Task: estimate the r2SCAN meta-GGA result for Ba5Mg4Au4 [I4/m].
Answer: volume 31 Å³ per atom

Task: estimate the DFT (PBEsol) result for P_i⁰ in In3N2P [P1] (24-atom host supercell, chemical potentials taken from the elemental phases) (remark: doubtful: it includes the strain energy of another functional's geometry).
Answer: formation energy 2.4 eV

Task: estimate the r2SCAN meta-GGA result for ordered TiGe0.5Si0.5 [Amm2].
Answer: formation energy -0.7 eV per atom

Q: What does r2SCAN meta-GGA give for Ga2BAs3 [P3m1] (remark: without LO-TO splitting)?
A: The highest zone-center phonon is 641 cm⁻¹.

Q: What does r2SCAN meta-GGA give for ordered CaMg0.5Zn1.5 [P63/mmc]?
A: The states at the Fermi level is 0.52 per eV per atom.

Q: What does BEEF-vdW give for LuNaTe2 [P-3m1] (remark: doubtful: the pseudopotential, basis or grid may have caused an error)?
A: The lowest optical phonon at the zone centre (negative if imaginary) is 24.93 cm⁻¹.

Task: estimate the r2SCAN+rVV10 result for CsPuSnI6 [P312].
Answer: energy above hull 43 meV/atom, cohesive energy 3.03 eV/atom, density 4.64 g/cm³ and formation energy with spin-orbit coupling -1.151 eV/atom

Q: What does r2SCAN+rVV10 give for AcCe2Rb3S6 [C2/m]?
A: The energy above hull is 4 meV/atom, the cohesive energy is 4.93 eV/atom, the density is 4.33 g/cm³ and the formation energy with spin-orbit coupling is -2.141 eV/atom.

Task: estimate the r2SCAN+rVV10 result for FeCo(110) (Pm-3m)/BP(110) (F-43m).
Answer: shortest distance across 2.02 Å and interface dipole -0.17 eV

Q: What does HSE06 + SOC give for free carriers (electrons) in Zn2MgTeO6 [C2/c]?
A: The Seebeck coefficient at 300 K (doping 1e+18 per cm³) is -353 μV/K, the Seebeck coefficient at 300 K (doping 1e+19 per cm³) is -168 μV/K and the Seebeck coefficient at 300 K (doping 1e+20 per cm³) is -47 μV/K.

Q: What does r2SCAN+rVV10 give for TiHg2 [P6/mmm]?
A: The magnetic moment is 0.0 μB per atom.

Q: What does r2SCAN+SOC give for Mg2Cd3Se3Te2 [R3m]?
A: The hole mass (harmonic mean over directions) is 0.292 m_e.

Task: estimate the HSE06 hybrid DFT result for Mg vacancy in MgZrN2 [I41/amd].
Answer: transition level above valence band (+4/-2) 0.49 eV and transition level below conduction band (+4/-2) 1.11 eV

Q: What does r2SCAN+U and HSE06 give for Mn3As2O8 [P21/c]?
A: The strongest infrared line is 791 cm-1, the strongest infrared line's intensity is 999 km/mol, the total infrared intensity is 6980 km/mol and the highest polar longitudinal frequency is 884 cm-1.

Q: What does HSE06 hybrid DFT give for ZnMnIrO6 [P-31c]?
A: The calculated least direct gap is 1.72 eV.

Q: What does r2SCAN+U give for ordered CuTa0.5Nb0.5O3 [C2/m]?
A: The volume is 14 Å³ per atom.

Task: estimate the r2SCAN+U result for MnSeO3 [Pnma].
Answer: distance to the next valence band of its spin 0.00 eV

Q: What does HSE06 hybrid DFT give for BiAgCs2Cl6 double perovskite (-2.4% isotropic strain within the (001) plane)?
A: The calculated band gap is 2.6 eV.
In the lab, unstrained BiAgCs2Cl6 (double perovskite, Fm-3m) shows a band gap of 2.77 eV.

Task: estimate the DFT (PBEsol) result for Co2RuGeSi2 [P4mm].
Answer: calculated band gap 0.0 eV

Task: estimate the r2SCAN+U result for CuNaKSi4O10 [P-1].
Answer: energy above hull 0.0 meV/atom and density 2.91 g/cm³
When it is measured, the density is 2.75 g/cm³ (litidionite, measured specific gravity).

Task: estimate the r2SCAN+rVV10 result for CsCl2F [P4/mmm].
Answer: energy above hull 12 meV/atom, cohesive energy 2.69 eV/atom and density 3.14 g/cm³

Task: estimate the r2SCAN meta-GGA result for AgPd2RhSc4 [R-3m].
Answer: unscreened plasma energy of free electrons 5.15 eV, least unscreened plasma energy over polarisations 5.06 eV, lowest plasmon 11.31 eV, plasmonic quality −ε1/ε2 at 633 nm 0.52, sunlight absorbed by an opaque piece 38 % and daylight through a 10 nm film 49 %

Task: estimate the DFT (PBEsol) result for cubic Laves phase Cr2Ti (+1.5% isotropic strain within the (001) plane).
Answer: lowest optical phonon at the zone centre (negative if imaginary) 226.1 cm⁻¹

Task: estimate the r2SCAN meta-GGA result for NbLi3O4 [Pmn21] (300 K).
Answer: lattice thermal conductivity (a) 12 W/(m K), lattice thermal conductivity (b) 10 W/(m K) and lattice thermal conductivity (c) 15 W/(m K)

Q: What does DFT-LDA give for InBPSb [R3m]?
A: The density of states within about 0.2 eV of the Fermi level is 0.243 states/eV per atom.

Task: estimate the rev-vdW-DF2 result for SbAs3Se2Te4 [Pm].
Answer: onset of strong absorption (10 per μm) 0.790 eV, reflectance at 589 nm 75.61 %, refractive index at 589 nm 4.311, refractive index at 193 nm 1.217 and extinction coefficient at 193 nm 1.131

Task: estimate the r2SCAN meta-GGA result for PbCd2S2Se [P1].
Answer: lowest optical phonon at the zone centre (negative if imaginary) 32.24 cm⁻¹

Task: estimate the r2SCAN+rVV10 and r2SCAN result for POF [P21].
Answer: hole Frohlich coupling 2.03, hole polaron binding 187 meV, hole polaron mass 2.2 m_e and mean longitudinal polar phonon 89 meV

Q: What does r2SCAN shifted to the HSE06 gap + SOC give for BiAu2Na4Sb [Amm2]?
A: The refractive index at long wavelengths is 4.22, the electronic permittivity is 17.8, the refractive index at 589 nm is 3.23, the birefringence at long wavelengths is 2.247, the birefringence at 589 nm is 1.497 and the onset of direct absorption at 1 per μm is 0.56 eV.

Task: estimate the r2SCAN+rVV10 result for BiInCa [Cmcm].
Answer: field gradient Vzz (Ca) 0.72 ×10²¹ V/m², field gradient's asymmetry (Ca) 0.38, quadrupole coupling size (Ca) 0.712 MHz, highest NQR line (Ca) 0.150 MHz, field gradient Vzz (In) 15.5 ×10²¹ V/m² and field gradient's asymmetry (In) 0.79

Task: estimate the r2SCAN+rVV10 result for the (100) surface of PtVO4 [I41md].
Answer: surface semilocal electron affinity 5.52 eV and surface semilocal ionisation energy 6.22 eV

Task: estimate the HSEsol result for CoIr2Sc3 [P-3m1] (remark: doubtful: the average over energy may be far from the value at the Fermi level itself, and can even change the other way).
Answer: spin polarisation near the Fermi level 4.66 %